Simulation summary

glassy Si2N2O, substitutional Te impurity at the Si site (TeSi), arithmetic mean over sites by HSE06 (remark: this method missed its lab check in oxides; a learned potential made the glass; often inside a band) => vertical defect level above Ev, charge state 0 to -1 4.34 eV, unrelaxed charge transition level, energy below E_CBM, 0 → -1 in the 0 geometry 0.34 eV
glassy LaAlO3, Ag interstitial defect (Ag_i), arithmetic mean over sites by HSE06 (remark: this method missed its lab check; a learned potential made the glass) => vertical defect level above Ev, charge state +2 to +1 2.47 eV, unrelaxed charge transition level, energy below E_CBM, +2 → +1 in the +2 geometry 2.81 eV, vertical defect level above Ev, charge state 0 to +1 2.62 eV, unrelaxed charge transition level, energy below E_CBM, 0 → +1 in the 0 geometry 2.65 eV
glassy HfO2, substitutional Ba impurity at the Hf site (BaHf), arithmetic mean over sites by HSE06 (remark: this method missed its lab check; a learned potential made the glass) => vertical defect level above Ev, charge state -1 to -2 3.06 eV, unrelaxed charge transition level, energy below E_CBM, -1 → -2 in the -1 geometry 2.57 eV, vertical defect level above Ev, charge state -2 to -1 0.27 eV, unrelaxed charge transition level, energy below E_CBM, -2 → -1 in the -2 geometry 5.38 eV
glassy TeO2, substitutional Sb impurity at the Te site (SbTe), arithmetic mean over sites by HSE06 (remark: this method missed its lab check; a learned potential made the glass; only 2 of 6 sites gave a value) => vertical defect level above Ev, charge state +1 to 0 3.54 eV, unrelaxed charge transition level, energy below E_CBM, +1 → 0 in the +1 geometry 0.38 eV, vertical defect level above Ev, charge state -1 to 0 0.14 eV, unrelaxed charge transition level, energy below E_CBM, -1 → 0 in the -1 geometry 3.82 eV
glassy Ta2O5, substitutional Eu impurity at the Ta site (EuTa), arithmetic mean over sites by HSE06 (remark: this method missed its lab check; a learned potential made the glass; only 2 of 6 sites gave a value) => vertical defect level above Ev, charge state -2 to -1 0.21 eV, unrelaxed charge transition level, energy below E_CBM, -2 → -1 in the -2 geometry 4.76 eV
glassy HfSiO4, substitutional Ga impurity at the Si site (GaSi), arithmetic mean over sites by HSE06 (remark: this method missed its lab check; a learned potential made the glass; only 3 of 6 sites gave a value) => vertical defect level above Ev, charge state -2 to -1 2.94 eV, unrelaxed charge transition level, energy below E_CBM, -2 → -1 in the -2 geometry 2.95 eV
amorphous Al2O3, Mn on Al's site, mean over sites by HSE06 (remark: this method missed its lab check; a learned potential made the glass; only 3 of 6 sites gave a value) => vertical defect level above Ev, charge state +2 to +1 1.59 eV, unrelaxed charge transition level, energy below E_CBM, +2 → +1 in the +2 geometry 3.95 eV
glassy La2Si2O7, antisite Si on the O site (SiO), arithmetic mean over sites by HSE06 (remark: this method missed its lab check; a learned potential made the glass; only 2 of 6 sites gave a value) => vertical defect level above Ev, charge state +2 to +1 5.64 eV, unrelaxed charge transition level, energy below E_CBM, +2 → +1 in the +2 geometry 0.10 eV
glassy La2Hf2O7, substitutional Ge impurity at the Hf site (GeHf), arithmetic mean over sites by HSE06 (remark: this method missed its lab check; a learned potential made the glass) => vertical defect level above Ev, charge state -2 to -1 1.07 eV, unrelaxed charge transition level, energy below E_CBM, -2 → -1 in the -2 geometry 4.26 eV
glassy Y2O3, substitutional C impurity at the O site (CO), arithmetic mean over sites by HSE06 (remark: this method missed its lab check; a learned potential made the glass) => vertical defect level above Ev, charge state +2 to +1 4.07 eV, unrelaxed charge transition level, energy below E_CBM, +2 → +1 in the +2 geometry 1.13 eV, vertical defect level above Ev, charge state +1 to +2 1.63 eV, unrelaxed charge transition level, energy below E_CBM, +1 → +2 in the +1 geometry 3.57 eV, vertical defect level above Ev, charge state +1 to 0 4.59 eV, unrelaxed charge transition level, energy below E_CBM, +1 → 0 in the +1 geometry 0.61 eV